DFT results

TiGeMoO6 [P-31c], at 300 K
functional: r2SCAN+U
frequency at 50% cumulative lattice thermal conductivity: 90 1/cm
frequency at 90% cumulative lattice thermal conductivity: 228 1/cm

Y2La2Ba3O9 [R3]
functional: SevenNet-l3i5 (machine-learned potential)
Debye temperature from elastic constants: 335.9 K

(101) AlCa3Sb3 surface [Pnma]
functional: DFT-r2SCAN
γ_surf: 0.57 J/m2

Pd6NbTe [P4/mmm]
functional: DFT-r2SCAN
unscreened plasma energy of the conduction electrons: 3.90 eV
ħω of the lowest plasmon: 11.98 eV
percentage of solar radiation absorbed by an opaque slab: 41 %
visible transmittance T_vis at a film thickness of 10 nm: 16 %
hyperbolic bandwidth: 0.00 eV
absorptive part ε2 of the interband dielectric function averaged from 800 to 2500 nm: 34

Ir5WV2 [Pbam]
functional: DFT-r2SCAN
ε1 at 633 nm: -4.0
imaginary part of the dielectric function at 633 nm: 37

BaLaFe4As4 [P4/mmm]
functional: DFT-r2SCAN
modulus of rigidity: 37 GPa
Young's modulus: 95 GPa

Al2LiSc3 [P4/mmm]
functional: DFT-r2SCAN
lowest zone-centre optic mode frequency (negative when imaginary): 110.0 1/cm

CaGeN2 [I-42d]
functional: DFT-r2SCAN
D_calc: 4.45 g/cm^3
cohesive energy: 4.68 eV per atom

LaAu3In4 [P4/mmm], Cd substituting for Au (5-fold site), 1 in 12
functional: r2SCAN+SOC
density of states within about 0.4 eV of the Fermi energy: 0.403 states/eV per atom

Tl3VO4 [Imm2]
functional: DFT-r2SCAN
electron mass parallel to the a-axis: 0.64 mₑ
b-axis electron effective mass: 0.93 mₑ
me* along c: 6.5 mₑ

Mo5Si3 [P63/mcm]
functional: DFT-r2SCAN
Mo–Si nearest-neighbor distance: 2.50 Å
NN Mo–Mo separation: 2.52 Å

BiSnPd2Sr [P4/nmm]
functional: DFT-r2SCAN
bismuth 6s occupation number per atom: 1.7
bismuth 6s band centre (filled states only, Fermi level at zero): -11.37 eV
bismuth 6p occupation number per atom: 3.7
bismuth 6p band centre (filled states only, Fermi level at zero): -2.99 eV

Mn6GePo4 [P4/nmm]
functional: DFT-HSE06
calculated minimum vertical gap between the valence and conduction bands: 0.83 eV

PaIBr [C2/m]
functional: r2SCAN+rVV10
largest sphere-integrated spin magnetisation: 1.10 μ_B

TaGe2 [Pnma]
functional: DFT-HSE06
calculated band gap: 0.00 eV
experimental value: TaGe2 (C40, P6222): band gap 0 eV (a metal, no gap)

Y2Sr3Ge3O12 [Ia-3d]
functional: DFT-HSE06
optical dielectric constant: 3.22
n: 1.79
optical birefringence: 0.000
normal-incidence reflectivity from ε∞: 0.081
electronic polarizability volume: 28.6 Å³ per formula unit

MgCoFe2Ti3P6O24 [P1]
functional: r2SCAN+U
enthalpy of formation: -2.57 eV per atom

silver chromium disulfide (AgCrS2) [R3m]
functional: r2SCAN and PBEsol+U
second-order elastic constant C11: 130 GPa
second-order elastic constant C12: 47.2 GPa
second-order elastic constant C13: 60.4 GPa
second-order elastic constant C33: 178 GPa
second-order elastic constant C44: 21.2 GPa
second-order elastic constant C14: -2.8 GPa

La2ON [P-3m1]
functional: DFT-r2SCAN
visible transmittance T_vis at a film thickness of 10 nm: 67 %
hyperbolic bandwidth: 0.65 eV
absorptive part ε2 of the interband dielectric function averaged from 800 to 2500 nm: 1.1

Ca2CuP2O8 [P-1]
functional: DFT-HSE06
highest Γ-point phonon frequency without LO–TO splitting (HSE06): 1097 1/cm
maximum IR mode intensity calculated with HSE06: 1774 km/mol per formula unit
summed intensity of all IR-active modes per unit volume with the HSE06 hybrid functional: 44.87 km/mol per Å³
HSE06 IR intensity ratio I_max/ΣI: 23 %

cobalt-boron glass (69 at.% Co and 31 at.% B)
functional: DFT-r2SCAN
remark: a learned potential made the glass
material density: 8.04 g/cm^3

Sc6TeO12 [R-3], scandium monovacancy, optimal growth conditions for forming the defect
functional: r2SCAN with HSE06 band edges
remark: further charges may be stable
E_form at the VBM (q = +3): 1.97 eV
E_form at the VBM (q = +2): 2.85 eV
E_form at the VBM (q = +1): 4.05 eV
E_form at the VBM (q = 0): 5.61 eV
E_form at the VBM (q = -1): 7.43 eV
E_form at the VBM (q = -2): 9.31 eV

MnFe2AlC [C2/m]
functional: DFT-r2SCAN
ρλ product along the least favorable axis: 29.2 ×10⁻¹⁶ Ω m²

LaMg2PtGe [I4mm]
functional: DFT-r2SCAN
interband contribution to ε2 at 0.5 eV: 13
interband contribution to ε2 at 0.75 eV: 10
interband contribution to ε2 at 1 eV: 16
interband contribution to ε2 at 1.25 eV: 21
interband contribution to ε2 at 1.5 eV: 26
interband contribution to ε2 at 2 eV: 24

MnSrP [P4/nmm], at a pressure of 4.5 GPa
functional: DFT-PBEsol
elastic tensor component C13: 42.38 GPa
elastic tensor component C33: 57.28 GPa
elastic tensor component C44: 30.51 GPa
largest atomic spin magnetic moment: 1.518 μ_B
ν (Hill average): 0.257
polycrystalline P-wave velocity: 4.813 km s⁻¹

La2CaTe3 [P-3m1]
functional: r2SCAN+rVV10
enthalpy of formation: -1.85 eV per atom

10H-carborundum [P3m1]
functional: DFT-r2SCAN
remark: signs depend on the cell's orientation
r51 (ionic): -0.25 pm/V
r13 (ionic): -0.27 pm/V
r22 (ionic): 0.00 pm/V

Y2AlSn [Amm2]
functional: DFT-r2SCAN
spectral reflectance R(λ) at 450 nm: 37 %
spectral reflectance R(λ) at 550 nm: 45 %
spectral reflectance R(λ) at 633 nm: 43 %
spectral reflectance R(λ) at 650 nm: 43 %

ScZn3AgSe5 [P3m1]
functional: r2SCAN+rVV10
calculated minimum vertical gap between the valence and conduction bands: 1.69 eV

cubic potassium manganese trifluoride
functional: r2SCAN+U
energy offset ΔE to the next same-spin valence band: 0.00 eV

BiLaZn2O6 [R-3]
functional: DFT-PBEsol
enthalpy of formation: -1.80 eV per atom

HfNiBr6 [P-31c]
functional: r2SCAN+U
modulus of rigidity: 7 GPa
Young's modulus: 18 GPa